| formula | symmetry | case | method | result | observed |
|---|---|---|---|---|---|
| In3TaO7 | P-1 | - | r2SCAN meta-GGA | stiffness coefficient c11 292 GPa; stiffness coefficient c12 135 GPa; stiffness coefficient c13 120 GPa; stiffness coefficient c22 280 GPa; stiffness coefficient c23 114 GPa; stiffness coefficient c33 264 GPa | - |
| Rb4ZrTe4 | P4_2/nmc | gap: HSE06, wavelength: 589, thickness: 500 | an independent-particle absorption spectrum (r2SCAN, shifted to HSE06's gap) | calculated energy of the absorption threshold above the fundamental gap 0.09 eV; 589 nm refractive index 2.26; birefringence (λ = 589 nm) 0.035 | - |
| PuIr3B2 | P6/mmm | - | r2SCAN meta-GGA | electric field gradient asymmetry η at the boron nucleus 0.02 | - |
| CsPuRuO6 | Imma | - | r2SCAN+U | saturation magnetic polarisation Js 0.16 T | - |
| Eu3UO7 | P-1 | - | r2SCAN meta-GGA | N(EF) including spin-orbit coupling 0.97 per eV per atom | - |
| CeZrF7 | P2_1 | - | r2SCAN+U | electron occupation of the 5d subshell per cerium atom 0.9; Ce 5d-band center vs. VBM (occupied states) -6.37 eV; electron occupation of the 4f subshell per cerium atom 1.1; Ce 4f-band center vs. VBM (occupied states) -0.27 eV; electron occupation of the 4d subshell per zirconium atom 1.5; Zr 4d-band center vs. VBM (occupied states) -6.90 eV | - |
| C9H17NO3 | P-1 | - | r2SCAN+rVV10 | E_hull 104 meV/atom; atomization energy per atom 4.43 eV per atom; ρ 1.36 g/cm³ | - |
| β-WP2 | - | - | r2SCAN meta-GGA | phonon energy at which the cumulative resistivity at 77 K reaches 50% of its total 19 meV | - |
| AgHgAsS3 | Cc | electron carriers | r2SCAN + SOC | max. power factor/τ (T = 300 K) 3.9 ×10¹⁰ W/(m K² s); max. power factor/τ (T = 600 K) 9.7 ×10¹⁰ W/(m K² s); max. power factor/τ (T = 900 K) 17 ×10¹⁰ W/(m K² s) | - |
| La2Rh3GaSi4 | P-4m2 | - | r2SCAN meta-GGA | formation energy per atom -0.94 eV per atom | - |
| CaRuAl4 | Pmma | - | r2SCAN meta-GGA | 450 nm reflectance 50 %; 550 nm reflectance 51 %; 633 nm reflectance 45 %; 650 nm reflectance 44 % | - |
| cubic CaO(100) with a tetragonal HfO2(001) overlayer | - | - | r2SCAN+rVV10 | interface separation energy 1.01 J/m²; shortest interatomic distance across the interface 2.28 Å; interface dipole 1.96 eV | - |
| BiNbO4 | I41/a | - | r2SCAN meta-GGA | wavenumber ν̃ of the most intense IR line 602 cm-1; IIR of the strongest band 4342 km/mol; total IR intensity 8894 km/mol; highest infrared-active longitudinal optical mode frequency 801 cm-1 | - |
| 2Ha-TaSe2 | - | - | r2SCAN+rVV10 | ρ 8.43 g/cm³ | density 8.66 g/cm³ (2H) |
| Fe2Pd | Fd-3m | neutral Fe vacancy (V_{Fe}), supercell of 24 atoms, under palladium-rich conditions | SevenNet-l3i5 (machine-learned potential) | E_form 0.67 eV | - |
| BiTa3(PO4)6 | R3 | - | r2SCAN meta-GGA | G 35.1 GPa; modulus of elasticity 87.6 GPa; Poisson's ratio ν 0.25; ρ 4.43 g/cm³; bulk modulus −V(∂P/∂V) 57.7 GPa; Ranganathan–Ostoja-Starzewski anisotropy index 1.3 | - |